Computed values

r2SCAN meta-GGA run on ZrPd3Zn2 (P4/mmm) finished: total magnetic moment = 0.00 μB/formula unit
DFT (PBE) run on Au1 Ge1 La1 (P6_3mc, no. 186) finished: net magnetic moment = 0.00 μB/formula unit
r²SCAN+rVV10 run on Ca1 I12 Pt1 Tb6 (R-3, no. 148) (remark: 4f moments left out) finished: magnetic moment per formula unit = 0.00 μB
r2SCAN meta-GGA run on Lu2OCl4 (Pnna) finished: net moment = 0.00 μB/formula unit
r²SCAN+rVV10 run on Li4 S4 V1 (Pnma, no. 62) (remark: the magnetic order is undecided) finished: total magnetic moment per formula unit = 1.00 μB
r2SCAN meta-GGA run on L12 Fe3Al (Pm-3m, no. 221) finished: total magnetic moment = 7.21 μB per formula unit
r2SCAN meta-GGA run on Mo1 V1 Zr1 (Imma, no. 74) finished: total spin moment = 0.00 μB/formula unit
r²SCAN+rVV10 run on As4 Be4 Li1 Rb3 (P2_1/m, no. 11) finished: net magnetic moment = 0.00 μB per formula unit
r2SCAN meta-GGA run on Ba2 O6 Pa1 Sm1 (Fm-3m, no. 225) (remark: another spin order may be lower) finished: total spin moment per formula unit = 5.0 μB
DFT (PBEsol) run on Fe3Co2Ni (P2/m) (remark: another spin order may be lower) finished: net magnetic moment per f.u. = 11.86 μB
DFT (PBE) run on B16 U3 (Amm2, no. 38) finished: net moment = 4.13 μB/formula unit
r²SCAN+rVV10 run on Ga3 Ni1 Ta5 (P6_3/mcm, no. 193) finished: magnetic moment = 0.00 μB/formula unit
r2SCAN meta-GGA run on Ce1 Co1 Si2 (Cmcm, no. 63) finished: total moment μ_tot = 0.00 μB per formula unit
optB88-vdW run on Fe8 Mo1 Ti2 W1 (P3m1, no. 156) (remark: doubtful; another spin order may be lower) finished: magnetic moment per formula unit = 1.83 μB
r2SCAN meta-GGA run on Cs2 Mn2 O7 Sb2 (Imm2, no. 44) (remark: another spin order may be lower) finished: magnetic moment = 8.00 μB/formula unit
r2SCAN meta-GGA run on LaRu2BeGa2 (P4/mmm) finished: net moment = 0.00 μB/formula unit
r2SCAN meta-GGA run on Au1 Cs1 Se2 Zn1 (Cmme, no. 67) finished: total magnetic moment per formula unit = 0.00 μB
DFT-LDA run on CrB-type MnB finished: magnetic moment per formula unit = 1.44 μB
r2SCAN meta-GGA run on Al1 Gd3 Mg1 S7 (P6_3, no. 173) finished: total magnetic moment = 0.00 μB per formula unit
DFT (PBE) run on cubic WO3 finished: net magnetic moment per f.u. = 0.00 μB
r2SCAN meta-GGA run on P1 Rh1 Se1 (P2_13, no. 198) finished: net moment per formula unit = 0.00 μB
r2SCAN meta-GGA run on Ba1 Bi4 Hf4 O18 Rb6 (P2/m, no. 10) finished: total spin moment per formula unit = 0.00 μB
HSE06 hybrid DFT run on Ag2 O6 Ru1 Ta1 (R-3, no. 148) finished: net magnetic moment per f.u. = 0.00 μB
r2SCAN meta-GGA run on Au1 Hg1 Pd4 Y1 (Cmmm, no. 65) finished: total magnetic moment = 0.00 μB/formula unit
r2SCAN meta-GGA run on B2 ScPt (Pm-3m, no. 221) finished: magnetic moment = 0.00 μB/formula unit
r²SCAN0 run on SrSiO3 (Pm-3m) finished: magnetic moment = 0.00 μB per formula unit
r2SCAN meta-GGA run on Ca3 N3 Tl1 (P4/mmm, no. 123) finished: net moment = 0.00 μB/formula unit
r2SCAN meta-GGA run on B6 Fe1 V1 (P6_3/mmc, no. 194) finished: total spin moment = 0.00 μB/formula unit
DFT (PBE) run on Co1 Mg1 O2 (Pmn2_1, no. 31) (remark: another spin order may be lower) finished: net magnetic moment per f.u. = 3.00 μB
r²SCAN+rVV10 run on Ba1 Cu3 S3 (Pnma, no. 62) finished: total magnetic moment = 0.00 μB per formula unit
r2SCAN meta-GGA run on GdGa3 (Pm-3m) finished: total spin moment = 0.00 μB/formula unit
DFT (PBE) run on La1 Mn1 Zn2 (P4/mmm, no. 123) (remark: another spin order may be lower) finished: net magnetic moment = 3.21 μB/formula unit